Computed values

[LDA] ordered In0.6Ga0.4As [Cm]: unit cell volume (20 atoms) = 510.7 Å³, volume per atom = 25.53 Å³
[r2SCAN] Ni6RhPt3 [P21/m]: unit cell volume (20 atoms) = 250.8 Å³
[HSE06] Mg2Zn2SSeTe2 [P-4]: unit cell volume (16 atoms) = 427.8 Å³, volume per atom = 26.74 Å³
[r2SCAN] KLaNb4O12 [Pmn2_1]: unit cell volume (36 atoms) = 479.5 Å³
[PET-OMat-S (machine-learned potential)] Ta3NbC5 [Cm]: unit cell volume = 218.8 Å³, number of formula units Z = 2, volume per atom = 12.15 Å³
[vdW-DF2] Ba2BiTaO6 [R-3]: unit cell volume (hexagonal axes) = 515.5 Å³, number of atoms in the cell = 30
[r2SCAN] AgCdTe4 [P2_1/c]: unit cell volume (Z = 2) = 361.7 Å³
[r²SCAN+rVV10] Cs2ThBr5Cl [I4mm]: unit cell volume = 672.8 Å³, number of atoms in the cell = 18
[AM05] GeO2 [I4_1/amd]: unit cell volume (Z = 4) = 127.0 Å³
[r2SCAN] AcPtSb [P2_13]: unit cell volume (12 atoms) = 349.6 Å³
[HSE06] MnNiCu2 [I-4m2]: unit cell volume = 99.54 Å³, number of formula units Z = 2
[PBE] LuTaO4 [P-4m2]: unit cell volume (Z = 1) = 68.14 Å³, volume per atom = 11.36 Å³
[PBEsol] tetragonal MoB: unit cell volume (Z = 8) = 162.5 Å³
[r2SCAN] BaAg2SnS4 [I222]: unit cell volume (16 atoms) = 406.2 Å³, volume per atom = 25.39 Å³
[MACE-MPA-0+D3(BJ) (machine-learned potential)] AlGa3O6 [Cm]: unit cell volume = 206.8 Å³, number of formula units Z = 2
[MACE-MPA-0 (machine-learned potential)] Ru3Rh [P-6m2]: unit cell volume = 55.66 Å³, number of formula units Z = 1
[PET-OMAD-S (machine-learned potential)] Y6P3TeS2 [C2/m]: unit cell volume = 538.8 Å³, number of atoms in the cell = 24
[PBEsol] Ta2WB6 [R-3m]: unit cell volume (hexagonal axes, Z = 3) = 241.6 Å³
[PBEsol] Ca3MgS4 [Pm-3m]: unit cell volume (8 atoms) = 170.5 Å³
[PBEsol] low cristobalite (SiO2): unit cell volume (12 atoms) = 179.2 Å³
[r²SCAN+U] SrCoO2F [P4/nmm]: unit cell volume (Z = 2) = 137.2 Å³
[r²SCAN+rVV10] La8As3NTe4 [R-3m]: unit cell volume (hexagonal axes) = 1439 Å³, number of formula units Z = 3
[r²SCAN+D3(BJ)] ZrSe2 [R-3m]: unit cell volume (hexagonal axes, Z = 9) = 696.0 Å³
[PBEsol] PtIrSi [Pm]: unit cell volume (9 atoms) = 128.3 Å³
[r2SCAN] Ba2SrCaS4 [P2/m]: unit cell volume (8 atoms) = 233.0 Å³
[LDA] Sn2SiGeO8 [Imm2]: unit cell volume = 243.7 Å³, number of formula units Z = 2, volume per atom = 10.16 Å³
[r²SCAN+rVV10] TlPuH2Br8 [P-1]: unit cell volume (12 atoms) = 374.4 Å³
[PET-OMat-S (machine-learned potential)] TaNbCo4 [P-3m1]: unit cell volume = 151.8 Å³, number of formula units Z = 2, volume per atom = 12.65 Å³
[PBEsol] SnWO5 [Pm]: unit cell volume = 95.52 Å³, number of formula units Z = 1
[LDA] NaCaP [P4/nmm]: unit cell volume = 159.8 Å³, number of formula units Z = 2
[WC] ZnCd2HgS4 [P-42m]: unit cell volume (8 atoms) = 187.1 Å³
[r²SCAN+rVV10] LuTe4 [P4/nmm]: unit cell volume (10 atoms) = 302.4 Å³